Calculated properties

CSe2 (carbon diselenide) (Pa-3, #205) was studied in PET-OMat-S (machine-learned potential) (remark: doubtful: it includes the strain energy of another functional's geometry), where its relative total energy (Pbcn phase taken as zero) equals -3.99 meV atom⁻¹.